Simulation summary

r2SCAN+rVV10 predicts that HgCdGeS₄ (No. 82) has a D_calc of 5.23 g cm⁻³, an energy relative to the most stable decomposition products of 6 meV/atom and a crystal binding energy relative to isolated atoms of 3.10 eV/atom.

r2SCAN meta-GGA predicts that EuPaS4 (I41/amd) has a D_calc of 6.06 g cm⁻³, an energy relative to the most stable decomposition products of 66 meV/atom and a crystal binding energy relative to isolated atoms of 5.28 eV/atom.

r2SCAN meta-GGA predicts that KMgP (No. 129) has a D_calc of 2.10 g cm⁻³, an energy relative to the most stable decomposition products of -167 meV/atom and a crystal binding energy relative to isolated atoms of 2.79 eV/atom.

r2SCAN meta-GGA gives ScNiAs (No. 194) (NSP calculation) a D_calc of 6.25 g cm⁻³, a crystal binding energy relative to isolated atoms of 4.91 eV/atom and a Fermi-level density of states of 0.30 per eV per atom.

DFT (PBE) predicts that Cr₃Sb₄O₆F₆ (No. 197) has a D_calc of 4.91 g cm⁻³, an energy relative to the most stable decomposition products of 191 meV/atom, a crystal binding energy relative to isolated atoms of 4.32 eV/atom and a Fermi-level density of states of 0.24 per eV per atom.

r2SCAN+rVV10 predicts that CaLaAs (No. 129) has a D_calc of 5.11 g cm⁻³, an energy relative to the most stable decomposition products of 117 meV/atom, a crystal binding energy relative to isolated atoms of 4.27 eV/atom and a Fermi-level density of states of 0.34 per eV per atom.

r2SCAN meta-GGA predicts that LiMn₂Ge (No. 63) has a D_calc of 5.50 g cm⁻³, a crystal binding energy relative to isolated atoms of 3.20 eV/atom and a Fermi-level density of states of 0.29 per eV per atom.

DFT (PBEsol) predicts that Y₂Ni₂Br (No. 194) has a D_calc of 5.92 g cm⁻³ and a Fermi-level density of states of 0.83 per eV per atom.

DFT (PBE) gives Li2ReAl2 (R-3m) a D_calc of 5.77 g cm⁻³, an energy relative to the most stable decomposition products of 135 meV/atom, a crystal binding energy relative to isolated atoms of 3.67 eV/atom and a Fermi-level density of states of 0.36 per eV per atom.

r2SCAN meta-GGA predicts that Ta2CP (P63/mmc) has a D_calc of 12.47 g cm⁻³, an energy relative to the most stable decomposition products of 23 meV/atom, a crystal binding energy relative to isolated atoms of 7.56 eV/atom and a Fermi-level density of states of 0.29 per eV per atom.

r2SCAN meta-GGA gives SrCoO2 (P4/nmm) a D_calc of 4.80 g cm⁻³, an energy relative to the most stable decomposition products of 267 meV/atom and a crystal binding energy relative to isolated atoms of 4.88 eV/atom.

r2SCAN meta-GGA gives PmMg₄Zn₂ (No. 69) a D_calc of 4.16 g cm⁻³, an energy relative to the most stable decomposition products of 78 meV/atom and a Fermi-level density of states of 0.55 per eV per atom.

In the lab, ThO2 (Fm-3m) shows a cohesive energy of 8.022 eV per atom (heats of formation). In the lab, ThO2 (face-centred cubic, Fm-3m) shows a density of 10 g/cm³. r2SCAN meta-GGA predicts that cotunnite-type thorium dioxide has a D_calc of 10.64 g cm⁻³, an energy relative to the most stable decomposition products of 134 meV/atom and a crystal binding energy relative to isolated atoms of 7.93 eV/atom.

In experiments on CoI2 (P-3m1), the cohesive energy is 2.52 eV per atom (heats of formation). In experiments on CoI2 (β), the density is 5.45 g/cm³ (298 K). r2SCAN+rVV10 gives cobalt(II) iodide (No. 166) a D_calc of 5.65 g cm⁻³ and a crystal binding energy relative to isolated atoms of 2.88 eV/atom.

r2SCAN+rVV10 predicts that CsVF6 (R-3m) has a D_calc of 3.67 g cm⁻³, an energy relative to the most stable decomposition products of 8 meV/atom and a crystal binding energy relative to isolated atoms of 4.52 eV/atom.

DFT-LDA predicts that Hf₆NiSb₂ (No. 189) has a D_calc of 13.02 g cm⁻³ and a Fermi-level density of states of 0.60 per eV per atom.

r2SCAN meta-GGA gives Be₂AlCl₃F₄ (No. 69) a D_calc of 2.28 g cm⁻³, an energy relative to the most stable decomposition products of 18 meV/atom and a crystal binding energy relative to isolated atoms of 4.66 eV/atom.

r2SCAN meta-GGA predicts that KCuNb2S4 (R3m) has a D_calc of 4.75 g cm⁻³ and a crystal binding energy relative to isolated atoms of 4.85 eV/atom.

r2SCAN+rVV10 gives KNb₃O₆ (No. 182) a D_calc of 4.53 g cm⁻³, an energy relative to the most stable decomposition products of 117 meV/atom and a crystal binding energy relative to isolated atoms of 6.45 eV/atom.

r2SCAN meta-GGA predicts that Li₉Cr₂N₇ (No. 146) has a D_calc of 2.49 g cm⁻³ and a crystal binding energy relative to isolated atoms of 3.76 eV/atom.

r2SCAN meta-GGA predicts that NaFe(SeO₄)₂ (No. 12) has a D_calc of 3.78 g cm⁻³, an energy relative to the most stable decomposition products of -15 meV/atom and a crystal binding energy relative to isolated atoms of 3.90 eV/atom.

r2SCAN meta-GGA predicts that KTh₂Se₆ (No. 71) has a D_calc of 6.20 g cm⁻³, an energy relative to the most stable decomposition products of -16 meV/atom, a crystal binding energy relative to isolated atoms of 4.80 eV/atom and a Fermi-level density of states of 0.08 per eV per atom.

r2SCAN+rVV10 predicts that LiBa2YSi2 (P-4m2) has a D_calc of 3.99 g cm⁻³, a crystal binding energy relative to isolated atoms of 3.89 eV/atom and a Fermi-level density of states of 0.023 per eV per atom.

r2SCAN+rVV10 gives Ba₂SrWO₆ (No. 12) a D_calc of 6.81 g cm⁻³, an energy relative to the most stable decomposition products of -33 meV/atom and a crystal binding energy relative to isolated atoms of 6.25 eV/atom.

r2SCAN meta-GGA predicts that TaReTe (F-43m) has a D_calc of 13.58 g cm⁻³, a crystal binding energy relative to isolated atoms of 5.82 eV/atom and a Fermi-level density of states of 0.06 per eV per atom.

optB86b-vdW predicts that Nb2Se3S (R3m) has a D_calc of 5.95 g cm⁻³ and a Fermi-level density of states of 0.988 per eV per atom.

r2SCAN meta-GGA gives Gd₂PtBi (No. 221) a D_calc of 11.73 g cm⁻³, an energy relative to the most stable decomposition products of 279 meV/atom, a crystal binding energy relative to isolated atoms of 4.91 eV/atom and a Fermi-level density of states of 0.65 per eV per atom.

r2SCAN+rVV10 gives Fe₃(OH)Cl₅ (No. 157) a D_calc of 3.33 g cm⁻³, an energy relative to the most stable decomposition products of 5 meV/atom and a crystal binding energy relative to isolated atoms of 3.82 eV/atom.

In the lab, AgBiSe2 (P-3m1) shows a density of 7.95 g/cm³ (300 K, X-ray density). r2SCAN meta-GGA predicts that rhombohedral silver bismuth selenide (No. 166) has a D_calc of 7.93 g cm⁻³, an energy relative to the most stable decomposition products of -2 meV/atom and a crystal binding energy relative to isolated atoms of 2.87 eV/atom.

DFT (PBE) predicts that Lu₃Pu₂B₄ (No. 164) has a D_calc of 12.25 g cm⁻³, an energy relative to the most stable decomposition products of 57 meV/atom, a crystal binding energy relative to isolated atoms of 5.31 eV/atom and a Fermi-level density of states of 0.97 per eV per atom.

In the lab, AgFeO2 (R-3m) shows a density of 6.39 g/cm³ (delafossite, single crystal, Berman balance in toluene). DFT (PBE) gives delafossite silver ferrite (No. 166) a D_calc of 6.42 g cm⁻³, an energy relative to the most stable decomposition products of 101 meV/atom and a crystal binding energy relative to isolated atoms of 4.22 eV/atom.

r2SCAN meta-GGA predicts that V₂CN (No. 166) has a D_calc of 6.00 g cm⁻³, an energy relative to the most stable decomposition products of 114 meV/atom, a crystal binding energy relative to isolated atoms of 6.30 eV/atom and a Fermi-level density of states of 0.44 per eV per atom.